{"compound": "Cu2Au2Zn3", "space_group": "R-3m", "method": "r²SCAN", "average QTAIM atomic volume of Cu [Å³]": 12.2, "average QTAIM atomic volume of Au [Å³]": 19.8, "average QTAIM atomic volume of Zn [Å³]": 12.0}
{"compound": "rhombohedral TlRb2AsF6", "space_group": "R3, No. 146", "method": "r²SCAN", "average QTAIM atomic volume of Rb [Å³]": 27.6, "average QTAIM atomic volume of Tl [Å³]": 30.3, "average QTAIM atomic volume of As [Å³]": 13.4, "average QTAIM atomic volume of F [Å³]": 16.5}
{"compound": "trigonal IrSCl", "space_group": "P3m1, No. 156", "method": "r²SCAN+rVV10", "average QTAIM atomic volume of Ir [Å³]": 15.7, "average QTAIM atomic volume of S [Å³]": 20.2, "average QTAIM atomic volume of Cl [Å³]": 22.4}
{"compound": "rhombohedral rubidium strontium manganese iodide (Rb2SrMnI6)", "space_group": "R-3, No. 148", "method": "r²SCAN+U+rVV10", "average QTAIM atomic volume of Rb [Å³]": 32.5, "average QTAIM atomic volume of Sr [Å³]": 20.2, "average QTAIM atomic volume of Mn [Å³]": 13.6, "average QTAIM atomic volume of I [Å³]": 54.8}
{"compound": "Sr2FeGaO5", "space_group": "Cmc21", "method": "r²SCAN+U", "average QTAIM atomic volume of Sr [Å³]": 15.6, "average QTAIM atomic volume of Fe [Å³]": 8.4, "average QTAIM atomic volume of Ga [Å³]": 8.5, "average QTAIM atomic volume of O [Å³]": 14.0}
{"compound": "monoclinic strontium platinum germanide (Sr3PtGe3)", "space_group": "C2/m, No. 12", "method": "r²SCAN", "average QTAIM atomic volume of Sr [Å³]": 20.4, "average QTAIM atomic volume of Pt [Å³]": 28.8, "average QTAIM atomic volume of Ge [Å³]": 30.7}
{"compound": "monoclinic PdAu8In2 intermetallic", "space_group": "C2/m, No. 12", "method": "r²SCAN", "average QTAIM atomic volume of Pd [Å³]": 15.8, "average QTAIM atomic volume of Au [Å³]": 18.9, "average QTAIM atomic volume of In [Å³]": 15.7}
{"compound": "SmTiO3Cl", "space_group": "C2/m", "method": "r²SCAN", "average QTAIM atomic volume of Sm [Å³]": 15.9, "average QTAIM atomic volume of Ti [Å³]": 7.0, "average QTAIM atomic volume of O [Å³]": 14.0, "average QTAIM atomic volume of Cl [Å³]": 28.2}
{"compound": "tetragonal strontium rhodium ruthenium oxide (Sr8Rh3RuO16)", "space_group": "I-4, No. 82", "method": "r²SCAN", "average QTAIM atomic volume of Sr [Å³]": 16.3, "average QTAIM atomic volume of Rh [Å³]": 10.7, "average QTAIM atomic volume of Ru [Å³]": 9.7, "average QTAIM atomic volume of O [Å³]": 13.2}
{"compound": "Ag5InF8", "space_group": "I-4", "method": "r²SCAN", "average QTAIM atomic volume of Ag [Å³]": 16.7, "average QTAIM atomic volume of In [Å³]": 10.4, "average QTAIM atomic volume of F [Å³]": 11.3}
{"compound": "orthorhombic zirconium cobalt germanide (Zr3Co2Ge3)", "space_group": "Cmcm, No. 63", "method": "r²SCAN", "average QTAIM atomic volume of Zr [Å³]": 15.2, "average QTAIM atomic volume of Co [Å³]": 14.0, "average QTAIM atomic volume of Ge [Å³]": 19.2}
{"compound": "triclinic potassium hafnium sulfide (K4HfS4)", "space_group": "P-1, No. 2", "method": "r²SCAN+rVV10", "average QTAIM atomic volume of K [Å³]": 22.6, "average QTAIM atomic volume of Hf [Å³]": 15.2, "average QTAIM atomic volume of S [Å³]": 41.7}
{"compound": "monoclinic MgCoCm2O6", "space_group": "P21/c, No. 14", "method": "r²SCAN+U", "average QTAIM atomic volume of Mg [Å³]": 4.3, "average QTAIM atomic volume of Co [Å³]": 6.5, "average QTAIM atomic volume of Cm [Å³]": 16.0, "average QTAIM atomic volume of O [Å³]": 11.5}
{"compound": "tetragonal ScTiZn2 intermetallic", "space_group": "P4/mmm, No. 123", "method": "r²SCAN", "average QTAIM atomic volume of Sc [Å³]": 11.6, "average QTAIM atomic volume of Ti [Å³]": 13.5, "average QTAIM atomic volume of Zn [Å³]": 21.3}
{"compound": "Ba3Pd2In", "space_group": "P21/c", "method": "r²SCAN", "average QTAIM atomic volume of Ba [Å³]": 33.4, "average QTAIM atomic volume of Pd [Å³]": 37.0, "average QTAIM atomic volume of In [Å³]": 38.5}
{"compound": "monoclinic tin niobium oxide (SnNbO4)", "space_group": "Cm, No. 8", "method": "r²SCAN", "average QTAIM atomic volume of Sn [Å³]": 15.1, "average QTAIM atomic volume of Nb [Å³]": 9.2, "average QTAIM atomic volume of O [Å³]": 13.8}